{"compound": "NaCaCuSi", "space_group": "Pmn21", "system": "neutral Cu monovacancy, copper-rich environment", "method": "DFT-r2SCAN", "formation enthalpy [eV]": 1.0}
{"compound": "In4Al3P7", "space_group": "R3m", "system": "neutral P vacancy (site 5 of 7), 42-atom cell, from the pure elements", "method": "SOGGA", "remark": "doubtful: it includes the strain energy of another functional's geometry", "formation enthalpy [eV]": 2.3}
{"compound": "Mg2CdZnO4", "space_group": "P4/mmm", "system": "neutral O vacancy (next to 4 Cd and 2 Zn), 32-atom cell, from the pure elements", "method": "DFT-r2SCAN", "formation enthalpy [eV]": 3.2}
{"compound": "Ti6O", "space_group": "P-31c", "system": "neutral Ti monovacancy, titanium-rich environment", "method": "DFT-r2SCAN", "formation enthalpy [eV]": 2.9}